Compound  Space group  Method  Result  lab value
Cu2LiP2Sc  P-3m1  r2SCAN  cell volume per atom 14.0 Å3/atom  -
Tl2O  P-3m1  HSE06+D3  ΔEf -0.48 eV atom⁻¹  Tl2O (R-3m): formation enthalpy -178.7 kJ/mol (298 K)